KAg₁₅Ga₁₆Se₂₄S₈ (P1); DFT-HSE06; net magnetic moment per formula unit: 0.00 μB
Co₂₀Si₃B₆ (Fm3̄m); DFT-r2SCAN; net magnetic moment per formula unit: 22.16 μB